Simulation summary

Crystal & Space group & System & Functional & First bright exciton energy E$_X$ [eV] \\
\hline
CoKO$_2$ & P6$_3$/mmc, #194 & - & HSE06+BSE & 3.675 \\
C$_{10}$H$_{14}$O$_4$Pt & P$\bar{1}$, #2 & +1% biaxial strain parallel to (001) & HSE06+BSE & 2.867 \\
PtSeSO8 & Cm & +1.6% biaxial strain in the (010) plane, other dimensions held & HSE06+BSE & 2.777 \\
PtKO$_6$I & P312, #149 & - & HSE06+BSE & 2.774 \\